Computed values

Cs2Hg3Po4 (C222) was studied in r2SCAN+rVV10, where its modulus of rigidity equals 7.1 GPa and its tensile modulus equals 19.1 GPa.
rhombohedral Bi₂K₄Rb (No. 166) was studied in HSE06, where its calculated smallest direct band-gap energy E_g,dir equals 0.07 eV.
monoclinic ordered Hf₀.₅Zr₀.₅TeO₄ (No. 4) was studied in r2SCAN+D4, where its net spin moment equals 0.00 μB/atom.
Within r2SCAN, trigonal LaLi₂As₂ (No. 164) is found to have a net spin moment of 0.00 μB/atom.